{"compound": "calcium indium chloride (CaInCl₃)", "space_group": "Cmcm, no. 63", "method": "optB88-vdW", "calculated band gap [eV]": 3.39}
{"compound": "LiAgB2S4", "space_group": "I-4", "system": "+1.12% shear strain between [110] and [001]", "method": "BLYP", "calculated band gap [eV]": 2.21}
{"compound": "CsPb2NpO6", "space_group": "R3", "method": "DFT-HSE06", "calculated band gap [eV]": 2.35}
{"compound": "BrCsF", "space_group": "I4/mmm, no. 139", "method": "DFT-PBEsol", "calculated band gap [eV]": 2.56}
{"compound": "Ag3TeF7", "space_group": "Cmc21", "method": "DFT-HSE06", "calculated band gap [eV]": 3.90}
{"compound": "barium indium zirconium selenide (BaIn₂ZrSe₆)", "space_group": "P-1, no. 2", "method": "DFT-r2SCAN", "calculated band gap [eV]": 0.97}
{"compound": "delafossite LuAgO2", "space_group": "R-3m", "method": "DFT-PBEsol", "calculated band gap [eV]": 2.16}
{"compound": "AgAsCl₆Rb₂", "space_group": "Fm-3m, no. 225", "method": "DFT-HSE06", "calculated band gap [eV]": 1.98}